Calculated properties

SrLaMgIn (F-43m) was studied in r²SCAN, where its bulk modulus equals 35 GPa.

CuScW2O8 (P2/c) was studied in r²SCAN, where its bulk modulus equals 135 GPa.

ScZrAuIn (P4mm) was studied in r²SCAN, where its bulk modulus equals 101 GPa.

Pt4Si (Cmmm) was studied in LDA, where its bulk modulus equals 264 GPa.

Zr4BN3 (Pm-3m) was studied in r²SCAN, where its bulk modulus equals 234 GPa.

HfTi3Al2 (P-3m1) was studied in PBEsol, where its bulk modulus equals 120 GPa.

Au4SnIn (Cmmm) was studied in PBEsol, where its bulk modulus equals 113 GPa.

Y2IrAuGa4 (Amm2) was studied in r²SCAN, where its bulk modulus equals 111 GPa.

NpNi2 (Fd-3m) was studied in r²SCAN, where its bulk modulus equals 131 GPa.

Within r²SCAN, Y4Fe4In (C2/m) is found to have a bulk modulus of 64 GPa.

Within r²SCAN, SrYSe2F (P4/nmm) is found to have a bulk modulus of 58 GPa.

Pt2Zn3Sn2 (P63/mmc) was studied in r2SCAN+rVV10, where its bulk modulus equals 130 GPa.